Simulation summary

formula, space group, functional, log moment slope with log volume, hydrostatic bulk modulus [GPa]
Ag₂CrO₂, P3̄m1, r²SCAN+U, 0.28, 138
Ba₇Ca₅, C2/m, r2SCAN, 0.25, 10.5
MnFeCo₆, Amm2, r2SCAN, 0.42, 191
SrAl(PO₄)₂, P3̄m1, r2SCAN, 0.32, 84.4
Sc₆AuSb₂, P6̄2m, r2SCAN, 0.47, 78.1
TaCo₂B₃, Pnma, r2SCAN, 2.87, 292
Sc4Si2C, C2/m, r2SCAN, 0.03, 100
Ba₄Ag₂Ga, R3̄m, r2SCAN, 0.78, 20.0
Li₂PaWO₆, P1̄, r2SCAN, 0.21, 131
GdRh3B2, P6/mmm, r2SCAN, 0.04, 219
Ti3PdAl2, Cmmm, r2SCAN, 1.07, 129
Nb₂Mn₃Si, P6₃/mmc, r2SCAN, 2.26, 179
BaMgAgAl₂, Imm2, r2SCAN, -0.67, 47.9
ZrFeRuSn, F4̄3m, r2SCAN, 1.92, 150
ScMnSi, P4/nmm, r2SCAN, 0.95, 93.8
FeIr, Pm3̄m, r2SCAN, 0.46, 256
Sc₄Mg₃Co₂, P2/m, r2SCAN, 1.19, 54.5
Ni₇Pt, Fm3̄m, r2SCAN, 0.92, 214
Mo2FeCo3, P63/mmc, r2SCAN, 1.12, 223
Sr₂CrN₃, Cmcm, r2SCAN, 3.10, 98.0
La₄Ag₂N, C2/m, r2SCAN, 1.30, 53.3
Ca₂RhIrO₆, C2/m, r2SCAN, 0.05, 173
CeSbTe, P4/nmm, r²SCAN+rVV10, 0.84, 58.2
Fe₂NiAl₄, I4/mmm, r2SCAN, 1.70, 124